Simulation summary

## intermetallic ZrTi2Pd in P4/mmm, No. 123
vdW-DF-C09 results
unit cell volume (4 atoms): 68.74 Å³

## thallium strontium vanadium oxide Tl4SrV2O8 in R-3m, No. 166
r2SCAN+rVV10 results
unit cell volume (hexagonal axes, Z = 3): 785.7 Å³

## Co3NiPt4 in P1
PBEsol results
conventional cell volume (8 atoms): 103.5 Å³
volume per atom: 12.94 Å³

## zinc chromium selenide ZnCr2Se4 in Fd-3m, No. 227
PBE results
unit cell volume: 1187 Å³
number of atoms in the cell: 56

## actinium copper telluride AcCuTe2 in P21/c, No. 14
r2SCAN+rVV10 results
unit cell volume (16 atoms): 476.8 Å³

## lithium manganese molybdenum oxide Li2MnMo3O8 in P63mc, No. 186
MACE-MPA-0 (machine-learned potential) results
remark: doubtful: it relaxed to a cell whose proportions differ from the given one's by over 8%
unit cell volume: 350.0 Å³
number of atoms in the cell: 28
volume per atom: 12.50 Å³

## LiHTe in Ama2, No. 40
PET-OMAD-S (machine-learned potential) results
remark: doubtful: it relaxed to a cell whose proportions differ from the given one's by over 8%
unit cell volume: 264.4 Å³
number of formula units Z: 4

## RbCdYBrCl5 in P1, No. 1
HSE06 results
cell volume (9 atoms): 309.2 Å³
volume per atom: 34.35 Å³

## ordered W0.5Mo0.5Se2 in Pmmn, No. 59
MACE-MPA-0+D3(BJ) (machine-learned potential) results
conventional cell volume: 247.4 Å³
number of atoms in the cell: 12

## delta′-NbN in P63/mmc, No. 194
RPBE results
unit-cell volume: 43.74 Å³
number of formula units Z: 2

## scandium aluminum nitride Sc5AlN6 in P2/m, No. 10
PET-OMat-S+D3(BJ) (machine-learned potential) results
conventional cell volume (12 atoms): 129.3 Å³
volume per atom: 10.77 Å³

## zirconium titanium sulfide ZrTiS4 in I-4m2, No. 119
PBEsol results
cell volume: 253.0 Å³
number of formula units Z: 2

## Zn2Te3O8 in C2/c
r2SCAN+D3 results
unit cell volume (52 atoms): 751.4 Å³

## manganese vanadium phosphide MnV3P2 in I4mm, No. 107
LDA results
cell volume V (Z = 2): 144.0 Å³

## Cr3B4 in Immm
r2SCANh results
volume of the conventional unit cell (Z = 2): 117.2 Å³
volume per atom: 8.370 Å³

## intermetallic La2Co9Al in Cmmm, No. 65
r2SCAN results
unit cell volume (24 atoms): 362.2 Å³